Q: What does r2SCAN give for CoBaSi2 (#166)?
A: The Ba 5p PDOS per atom integrated over occupied states is 5.9, the normalized first moment of the occupied Ba 5p projected density of states about EF is -13.72 eV, the Co 3d PDOS per atom integrated over occupied states is 8.1, the normalized first moment of the occupied Co 3d projected density of states about EF is -1.90 eV, the Si 3p PDOS per atom integrated over occupied states is 3.2 and the normalized first moment of the occupied Si 3p projected density of states about EF is -3.64 eV.

Q: What does r2SCAN+rVV10 give for La4GeAs2S (#10)?
A: The La 5d PDOS per atom integrated over occupied states is 1.9, the La 4f PDOS per atom integrated over occupied states is 0.2, the normalized first moment of the occupied La 4f projected density of states about EF is -1.55 eV, the Ge 4s PDOS per atom integrated over occupied states is 1.4, the normalized first moment of the occupied Ge 4s projected density of states about EF is -7.19 eV and the Ge 4p PDOS per atom integrated over occupied states is 3.1.

Q: What does r2SCAN give for Ru2SrGeN (#63)?
A: The N 2p PDOS per atom integrated over occupied states is 4.0 and the normalized first moment of the occupied N 2p projected density of states about EF is -5.29 eV.

Task: estimate the r2SCAN result for AgCaP (#11).
Answer: Ag 4d PDOS per atom integrated over occupied states 9.9, normalized first moment of the occupied Ag 4d projected density of states about the VBM -5.27 eV, P 3p PDOS per atom integrated over occupied states 4.7 and normalized first moment of the occupied P 3p projected density of states about the VBM -2.93 eV

Q: What does r2SCAN+rVV10 give for C13H8CuN7S (#11)?
A: The Cu 3d PDOS per atom integrated over occupied states is 9.6, the normalized first moment of the occupied Cu 3d projected density of states about the VBM is -1.20 eV, the C 2p PDOS per atom integrated over occupied states is 2.4, the normalized first moment of the occupied C 2p projected density of states about the VBM is -6.10 eV, the N 2p PDOS per atom integrated over occupied states is 3.2 and the normalized first moment of the occupied N 2p projected density of states about the VBM is -5.42 eV.

Task: estimate the r2SCAN+U result for Fe2GdBa3O9 (#156).
Answer: Fe 3d PDOS per atom integrated over occupied states 5.6, normalized first moment of the occupied Fe 3d projected density of states about the VBM -5.93 eV, O 2p PDOS per atom integrated over occupied states 5.0 and normalized first moment of the occupied O 2p projected density of states about the VBM -2.71 eV

Q: What does r2SCAN give for Cu3PtSr2Ge4 (#115)?
A: The Pt 5d PDOS per atom integrated over occupied states is 9.1, the normalized first moment of the occupied Pt 5d projected density of states about EF is -3.69 eV, the Cu 3d PDOS per atom integrated over occupied states is 9.7, the normalized first moment of the occupied Cu 3d projected density of states about EF is -3.36 eV, the Ge 4s PDOS per atom integrated over occupied states is 1.6 and the normalized first moment of the occupied Ge 4s projected density of states about EF is -8.61 eV.

Q: What does r2SCAN+U give for CrBi3O7 (#20)?
A: The O 2p PDOS per atom integrated over occupied states is 4.9 and the normalized first moment of the occupied O 2p projected density of states about the VBM is -3.25 eV.

Q: What does r2SCAN+U+rVV10 give for Pt2NiF11 (#72)?
A: The Ni 3d PDOS per atom integrated over occupied states is 8.1, the normalized first moment of the occupied Ni 3d projected density of states about EF is -3.49 eV, the Pt 5d PDOS per atom integrated over occupied states is 7.2, the normalized first moment of the occupied Pt 5d projected density of states about EF is -3.85 eV, the F 2p PDOS per atom integrated over occupied states is 5.5 and the normalized first moment of the occupied F 2p projected density of states about EF is -3.51 eV.

Task: estimate the r2SCAN+rVV10 result for C6H7Cl2N (#14).
Answer: Cl 3p PDOS per atom integrated over occupied states 5.4 and normalized first moment of the occupied Cl 3p projected density of states about the VBM -1.02 eV

Q: What does r2SCAN give for Ga3InRh4La2 (#115)?
A: The In 5s PDOS per atom integrated over occupied states is 1.1, the normalized first moment of the occupied In 5s projected density of states about EF is -6.09 eV, the In 5p PDOS per atom integrated over occupied states is 1.8, the normalized first moment of the occupied In 5p projected density of states about EF is -3.24 eV, the Ga 4s PDOS per atom integrated over occupied states is 1.1 and the normalized first moment of the occupied Ga 4s projected density of states about EF is -6.81 eV.

Q: What does r2SCAN+rVV10 give for C8H15ClN4O3 (P-1)?
A: The N 2p PDOS per atom integrated over occupied states is 3.5, the normalized first moment of the occupied N 2p projected density of states about the VBM is -5.59 eV, the Cl 3p PDOS per atom integrated over occupied states is 5.7 and the normalized first moment of the occupied Cl 3p projected density of states about the VBM is -1.41 eV.

Q: What does r2SCAN give for shandite-type Tl2Rh3S2?
A: The Rh 4d PDOS per atom integrated over occupied states is 8.2, the normalized first moment of the occupied Rh 4d projected density of states about EF is -2.32 eV, the Tl 6s PDOS per atom integrated over occupied states is 1.4, the normalized first moment of the occupied Tl 6s projected density of states about EF is -6.44 eV, the Tl 6p PDOS per atom integrated over occupied states is 1.6 and the normalized first moment of the occupied Tl 6p projected density of states about EF is -3.28 eV.

Q: What does r2SCAN give for Au4Ta (#139)?
A: The Ta 5d PDOS per atom integrated over occupied states is 4.1, the normalized first moment of the occupied Ta 5d projected density of states about EF is -2.67 eV, the Au 5d PDOS per atom integrated over occupied states is 9.7 and the normalized first moment of the occupied Au 5d projected density of states about EF is -4.66 eV.

Q: What does r2SCAN+rVV10 give for C36H38N4O2 (#5)?
A: The N 2p PDOS per atom integrated over occupied states is 3.7 and the normalized first moment of the occupied N 2p projected density of states about the VBM is -4.89 eV.

Q: What does r2SCAN give for LaAu4Zn2Al (R-3m)?
A: The La 5d PDOS per atom integrated over occupied states is 2.3, the normalized first moment of the occupied La 5d projected density of states about EF is -2.38 eV, the La 4f PDOS per atom integrated over occupied states is 0.2, the normalized first moment of the occupied La 4f projected density of states about EF is -2.23 eV, the Au 5d PDOS per atom integrated over occupied states is 9.7 and the normalized first moment of the occupied Au 5d projected density of states about EF is -5.13 eV.

Task: estimate the r2SCAN result for Zn3Pt3Pd2 (#71).
Answer: Pd 4d PDOS per atom integrated over occupied states 9.4, normalized first moment of the occupied Pd 4d projected density of states about EF -2.88 eV, Pt 5d PDOS per atom integrated over occupied states 9.2, normalized first moment of the occupied Pt 5d projected density of states about EF -3.22 eV, Zn 3d PDOS per atom integrated over occupied states 10 and normalized first moment of the occupied Zn 3d projected density of states about EF -7.33 eV

Q: What does r2SCAN give for Ti2Ru3Sn (P4/mmm)?
A: The Ti 3d PDOS per atom integrated over occupied states is 2.7, the normalized first moment of the occupied Ti 3d projected density of states about EF is -3.00 eV, the Ru 4d PDOS per atom integrated over occupied states is 7.5, the normalized first moment of the occupied Ru 4d projected density of states about EF is -3.16 eV, the Sn 5s PDOS per atom integrated over occupied states is 1.2 and the normalized first moment of the occupied Sn 5s projected density of states about EF is -9.45 eV.

Q: What does r2SCAN give for Ca3Pd8Ag (R3m)?
A: The Pd 4d PDOS per atom integrated over occupied states is 9.5, the normalized first moment of the occupied Pd 4d projected density of states about EF is -2.69 eV, the Ag 4d PDOS per atom integrated over occupied states is 9.9 and the normalized first moment of the occupied Ag 4d projected density of states about EF is -4.36 eV.

Q: What does r2SCAN+U give for CuBiAg2F8 (#2)?
A: The Cu 3d PDOS per atom integrated over occupied states is 9.1, the normalized first moment of the occupied Cu 3d projected density of states about EF is -4.00 eV, the F 2p PDOS per atom integrated over occupied states is 5.7 and the normalized first moment of the occupied F 2p projected density of states about EF is -3.92 eV.

Q: What does r2SCAN+rVV10 give for TaNbCTe2 (P3m1)?
A: The Ta 5d PDOS per atom integrated over occupied states is 3.9, the normalized first moment of the occupied Ta 5d projected density of states about EF is -3.66 eV, the Nb 4d PDOS per atom integrated over occupied states is 4.2, the normalized first moment of the occupied Nb 4d projected density of states about EF is -3.39 eV, the C 2p PDOS per atom integrated over occupied states is 3.3 and the normalized first moment of the occupied C 2p projected density of states about EF is -4.60 eV.

Task: estimate the r2SCAN result for InSc2Y (#119).
Answer: Y 4d PDOS per atom integrated over occupied states 2.3, normalized first moment of the occupied Y 4d projected density of states about EF -1.23 eV, Sc 3d PDOS per atom integrated over occupied states 1.8, normalized first moment of the occupied Sc 3d projected density of states about EF -0.90 eV, In 5s PDOS per atom integrated over occupied states 1.2 and normalized first moment of the occupied In 5s projected density of states about EF -5.75 eV

Task: estimate the r2SCAN result for CuAu6Al (I4/mmm).
Answer: Cu 3d PDOS per atom integrated over occupied states 9.8, normalized first moment of the occupied Cu 3d projected density of states about EF -2.84 eV, Au 5d PDOS per atom integrated over occupied states 9.7, normalized first moment of the occupied Au 5d projected density of states about EF -4.73 eV, Al 3p PDOS per atom integrated over occupied states 2.6 and normalized first moment of the occupied Al 3p projected density of states about EF -4.73 eV

Task: estimate the r2SCAN result for TaZnAcO5 (#15).
Answer: Zn 3d PDOS per atom integrated over occupied states 9.9, normalized first moment of the occupied Zn 3d projected density of states about the VBM -4.33 eV, Ac 6d PDOS per atom integrated over occupied states 1.0, normalized first moment of the occupied Ac 6d projected density of states about the VBM -2.85 eV, Ac 5f PDOS per atom integrated over occupied states 0.4 and normalized first moment of the occupied Ac 5f projected density of states about the VBM -2.24 eV